Formula & Space group & Method & Result \\
\hline
W$_{4}$GeC$_{3}$ & No. 215 & MACE-MPA-0 (machine-learned potential) & unit cell volume (Z = 1) 123.9 Å³; volume per atom 15.49 Å³ \\
Ga8P7Sb & I-42m & r2SCAN meta-GGA & conventional cell volume 677.3 Å³; number of formula units Z 2 \\
BeZnSn2As4 & I-42m & r2SCAN meta-GGA & unit-cell volume 379.7 Å³; number of formula units Z 2 \\
Y$_{2}$AsTe & No. 194 & r2SCAN+rVV10 & volume of the conventional unit cell 213.8 Å³; number of atoms in the cell 8 \\
WGeSi & No. 63 & MACE-MPA-0 (machine-learned potential) & unit cell volume 172.2 Å³; number of formula units Z 4; volume per atom 14.35 Å³ \\
Li2AuF5 & P-1 & r2SCAN meta-GGA & cell volume (16 atoms) 208.2 Å³; volume per atom 13.01 Å³ \\
Ti$_{5}$Mg$_{3}$ intermetallic & No. 65 & DFT (PBEsol) & unit cell volume 287.3 Å³; number of formula units Z 2 \\
Sr$_{2}$Ag$_{4}$InAl$_{3}$ intermetallic & No. 115 & r2SCAN meta-GGA & conventional cell volume (10 atoms) 228.1 Å³; volume per atom 22.81 Å³ \\
TaSnSe2 & P-6m2 & LAK & volume of the conventional unit cell 100.3 Å³; number of atoms in the cell 4; volume per atom 25.07 Å³ \\
MgAgN (magnesium silver nitride) & No. 62 & RPBE & unit-cell volume 170.2 Å³; number of atoms in the cell 12 \\
LaPd$_{2}$O$_{6}$ (lanthanum palladium oxide) & No. 162 & r2SCAN meta-GGA & cell volume 120.4 Å³; number of atoms in the cell 9 \\
Cu$_{2}$Ge$_{3}$Te$_{4}$ & No. 12 & r2SCAN+rVV10 & cell volume 434.0 Å³; number of formula units Z 2 \\